With r2SCAN, we obtain for HfLi4Mn3S8 (R-3m) an unscreened plasma frequency of 1.53 eV, a √⟨v_F²⟩ of 2.15 ×10⁵ m/s, an electrical resistivity times electron MFP of 49.7 ×10⁻¹⁶ Ω m², a lowest Drude plasma frequency of 1.14 eV, a largest intraband plasma frequency of 1.69 eV and a ρ0λ along the best axis of 42.1 ×10⁻¹⁶ Ω m².
With mBEEF, we obtain for Ge5HfN8 (F-43m) an electron effective mass m* of 0.19 m_e.
With PBEsol, we obtain for Ga8RuU2 (P4/mmm) (+1.6% uniaxial strain along [001]) (remark: not the ground state; doubtful) a magnetization M of 0.32 μB/atom.
Calculations on CoFr2O3 (Cmcm) with r2SCAN + spin-orbit coupling yield a local orbital moment on Co for spin quantisation along the a axis of 0.044 μ_B.
With PET-OMat-S (machine-learned potential), we obtain for a lead-on-aluminum substitution (site 1 of 5) in Al5As6In2Sb (Cm) (1 in 10) a substitution energy of 1.50 eV.
With r2SCAN, we obtain for YInGe (Cmcm) a width of the hyperbolic region of 0.00 eV and a mean imaginary part of the interband dielectric function from 800 to 2500 nm of 35.
Calculations on an orthorhombic Sb2S3(100)/rhombohedral Ba2NF(10-14) junction with r2SCAN+rVV10 with HSE06 band edges yield a band offset VBM(Sb2S3) − VBM(Ba2NF) of -1.03 eV and a band offset CBM(Sb2S3) − CBM(Ba2NF) of -1.09 eV.
With r2SCAN+U, we obtain for F4MnV (Cmmm) a largest local moment of 4.27 μ_B, a μ_0M_s of 0.30 T and an energy gain of the FM state over the most stable alternative spin configuration of -9 meV per magnetic atom.